{"formula": "trigonal Cl6 La1 Li1 Ra1", "sg": "P3, no. 143", "xc": "r2SCAN+rVV10", "unit cell volume [Å³]": 231.1, "number of formula units Z": 1}
{"formula": "Cu3Sn2Bi", "sg": "P63/mmc", "xc": "DFT-r2SCAN", "unit cell volume [Å³]": 234.6, "number of atoms in the cell": 12}
{"formula": "cubic Ag3 I4 Na1", "sg": "P-43m, no. 215", "xc": "DFT-PBEsol", "unit cell volume [Å³]": 287.6, "number of atoms in the cell": 8}
{"formula": "tetragonal Ba1 O6 Ru2 Sr1", "sg": "P4/mmm, no. 123", "xc": "DFT-PBEsol", "unit cell volume [Å³]": 122.9, "number of formula units Z": 1, "volume per atom [Å³]": 12.29}
{"formula": "MgZr4Rh5", "sg": "P4/mmm", "xc": "r2SCAN+rVV10", "unit cell volume [Å³]": 170.2, "number of atoms in the cell": 10}
{"formula": "rhombohedral Co3 Hf2 Sn2", "sg": "R3m, no. 160", "xc": "DFT-r2SCAN", "unit cell volume (hexagonal axes) [Å³]": 346.9, "number of formula units Z": 3}
{"formula": "orthorhombic Ge5 Mg1 O6", "sg": "Pmm2, no. 25", "xc": "rVV10", "unit cell volume (12 atoms) [Å³]": 186.7}
{"formula": "cubic antiperovskite Sr3SnO", "xc": "PBE+D2", "unit cell volume [Å³]": 130.1, "number of atoms in the cell": 5}
{"formula": "orthorhombic Mg1 Pb1 Se3 Sn1", "sg": "Imm2, no. 44", "xc": "DFT-PBEsol", "unit cell volume [Å³]": 303.5, "number of atoms in the cell": 12, "volume per atom [Å³]": 25.29}
{"formula": "orthorhombic Ge1 Hg2 Se4", "sg": "Fmm2, no. 42", "xc": "PET-OMAD-S (machine-learned potential)", "unit cell volume (28 atoms) [Å³]": 774.7}
{"formula": "orthorhombic B1 N1 Ti3", "sg": "Cmcm, no. 63", "xc": "DFT-r2SCAN", "unit cell volume (20 atoms) [Å³]": 231.0, "volume per atom [Å³]": 11.55}
{"formula": "monoclinic Hf1 Si8 Ti1 Zr2", "sg": "Cm, no. 8", "xc": "DFT-PBEsol", "unit cell volume (24 atoms) [Å³]": 374.8}